Experimentally, unstrained TiAu (TiCu type (B11), P4/nmm) has a = 3.33 Å (room-temperature phase).
Q: What does r2SCAN give for B11 TiAu (P4/nmm) (-1.5% equibiaxial strain in (110))?
A: The a-axis lattice constant is 3.319 Å, the c-axis length is 5.999 Å, the D_calc is 12.31 g/cm3, the average nearest-neighbor distance ⟨dNN⟩ is 2.683 Å, the minimum distance from Ti to its nearest neighbors is 2.683 Å and the maximum first-shell Ti–neighbour separation r_max is 3.319 Å.

Q: What does r2SCAN+rVV10 and r2SCAN give for Mg2Cd2Te3Se (C2) (remark: signs depend on the cell's orientation)?
A: The piezoelectric strain constant d14 is 3.6 pC/N, the piezoelectric strain constant d16 is -5.4 pC/N, the piezoelectric strain constant d21 is -3.5 pC/N, the piezoelectric strain constant d22 is 0.6 pC/N, the piezoelectric strain constant d23 is 2.5 pC/N and the piezoelectric strain constant d25 is 4.6 pC/N.

Q: What does HSE06 give for Ca3Fe2Ga2O10 (Pc)?
A: The calculated Eg (direct) is 1.56 eV.

Task: estimate the r2SCAN result for Ca2PdGe3 (Fmmm).
Answer: absorptive part ε2 of the interband dielectric function averaged from 800 to 2500 nm 16

Task: estimate the r2SCAN result for SrWN3 (C2/m) (600 K).
Answer: cutoff frequency for 50% of the phonon heat transport in 100 nm grains 75 cm⁻¹ and cutoff frequency for 90% of the phonon heat transport in 100 nm grains 330 cm⁻¹

Q: What does HSE06 give for a Si_{P} center (site 4 of 8) in TlP5 (Pmc21) (1-in-20 replacement)?
A: The calculated widest band gap in the vicinity of the Fermi level is 0.496 eV and the calculated E_LUMO − E_HOMO is 0.000 eV.

Task: estimate the r2SCAN result for HfNiGe (F-43m).
Answer: shear modulus G 93 GPa and Young's modulus E 233 GPa

Q: What does r2SCAN give for LaYO2(O2) (Cm)?
A: The E_f is -3.16 eV per atom.

Task: estimate the r2SCAN result for Cr2Pt4NiPd (I4/mmm).
Answer: atomic volume 14.2 A^3/atom

Q: What does r2SCAN+rVV10 give for a (110) slab of ordered Mg0.25Cd0.75Se (P-43m) (terminated by MgCdSe2 over Cd2Se2, from the bulk band edges)?
A: The E_vac − E_VBM is 6.13 eV.

Task: estimate the r2SCAN result for GeSi (Pmma).
Answer: wavenumber ν̃ of the most intense IR line 331 cm⁻¹, intensity of the strongest IR band 0.52 km/mol, total intensity of the IR-active modes 1.19 km/mol and highest polar longitudinal optical phonon frequency 371 cm⁻¹

Task: estimate the rVV10 result for C12H14N4O6Hg (P-1).
Answer: E_f -0.40 eV per atom

Q: What does HSE06 give for Rb2TiIr2WO12 (Cm)?
A: The calculated Eg (direct) is 1.43 eV.

Task: estimate the r2SCAN+rVV10 result for Ag2PbGeSe4 (I222).
Answer: minimum germanium–selenium bond distance d_min 2.36 Å, minimum silver–selenium bond distance d_min 2.60 Å and minimum lead–selenium bond distance d_min 3.16 Å

Q: What does HSE06 give for LiCeCuCl6 (P-1)?
A: The size of the largest magnetic moment inside any cerium atomic sphere is 0.97 μ_B and the size of the largest magnetic moment inside any copper atomic sphere is 0.68 μ_B.

Task: estimate the r2SCAN result for MgZrRu4 (F-43m) ((001) biaxial strain, ε∥ = +3%, ε⊥ = 0).
Answer: D(E) averaged from about 0.2 eV below to about 0.2 eV above EF 1.167 states/eV per atom, strain energy 36.28 meV atom⁻¹ and average in-plane stress (tensile positive) 11.23 GPa

Q: What does Meep, on r2SCAN give for Sc3NiAl3Ge2 (P-62m)?
A: The 365 nm extinction ratio as a wire-grid polarizer is 37.4 dB and the TM transmittance of the wire-grid polarizer at 365 nm is 64 %.

Task: estimate the r2SCAN result for NaSb(SO4)2 (C2/m).
Answer: b-axis electron effective mass 0.81 m0, electron effective mass at 3° from c* 3.4 m0 and electron effective mass at 3° from the a axis 5.3 m0

Q: What does r2SCAN give for a (110) slab of Rb2Ag5Au5 (Pmmm)?
A: The specific surface energy is 0.68 J/m2.

Q: What does r2SCAN with HSE06 band edges give for Y vacancy in RbYO2 (R-3m)?
A: The zero-phonon line for electron capture in charge state -2 is 3.07 eV, the Franck–Condon relaxation energy on electron trapping by the -2 charge state is 1.02 eV, the average vibrational quantum for electron capture by a centre of charge -2 is 40 meV, the Huang–Rhys factor (lower bound) for electron capture in the -2 charge state is 25.8, the classical barrier for electron capture by multiphonon emission at a center of charge -2 is 1.03 eV and the luminescence peak if a centre of charge -2 captures an electron radiatively is 2.05 eV.

Task: estimate the r2SCAN+rVV10 result for LiTlPuCl6 (P-31c).
Answer: 300 K effective density of valence-band states NV 1.3e+20 cm⁻³, valence-band separation Ev1 − Ev2 within the VBM spin channel 0.01 eV and ΔE to VB top of opposite spin 0.01 eV

Task: estimate the r2SCAN+rVV10 result for Ba2GaSnP (P21/m) (600 K).
Answer: cutoff frequency for 50% of the phonon heat transport in 100 nm grains 44 cm⁻¹ and cutoff frequency for 90% of the phonon heat transport in 100 nm grains 82 cm⁻¹

Task: estimate the r2SCAN result for CaPtP2O7 (Imma).
Answer: atomic volume 12.7 A^3/atom

Q: What does r2SCAN give for La2RhAg2 (C2/m)?
A: The N_5d(EF) of La in states/(eV·La atom) is 0.80, the N_4f(EF) of La in states/(eV·La atom) is 0.070, the N_4d(EF) of Rh in states/(eV·Rh atom) is 0.25 and the N_4d(EF) of Ag in states/(eV·Ag atom) is 0.037.

Task: estimate the r2SCAN+rVV10 result for P63/mmc Er(10-11) on C2/c ZnSiO3(110) (remark: this method failed a lab check: work of separation).
Answer: interfacial work of separation 3.00 J/m2

Q: What does r2SCAN give for CaY2O4 (Cmcm)?
A: The hull distance is 74 meV atom⁻¹, the cohesive energy Ec is 6.71 eV per atom and the D_calc is 4.74 g/cm3.

Q: What does r2SCAN give for a self-trapped hole in Cu2ZnSiTe2S2 (C2) (remark: no self-trapped carrier was found)?
A: The self-trapping energy is 0.00 eV.

Q: What does r2SCAN+D3(BJ) give for HfSnS4 (C2/m)?
A: The a-axis lattice constant is 13.36 Å, the cell length b is 3.630 Å, the c-axis length is 6.360 Å, the D_calc is 5.162 g/cm3, the average nearest-neighbor distance ⟨dNN⟩ is 2.541 Å and the ∠(a, c) of the conventional cell is 117.4 degrees.

Task: estimate the r2SCAN result for Au8In2Ge (Immm).
Answer: atomic volume 19.1 A^3/atom

Q: What does r2SCAN+U give for a (111) slab of Cd2V2O7 (Fd-3m)?
A: The specific surface energy is 0.68 J/m2.

Q: What does r2SCAN, with independent particles give for TbPdIn (P-62m)?
A: The imaginary part of the film's refractive index at 193 nm is 1.69, the film n at 193 nm is 1.16 and the thickness giving an optical density (OD) of 3 at a wavelength of 193 nm is 66 nm.

Task: estimate the r2SCAN+U result for V(SeO3)2 (P21/c) (at 300 K).
Answer: κph ∥ a 5.6 W/(m K), κ_lat (b axis) 3.1 W/(m K) and κL,c 4.4 W/(m K)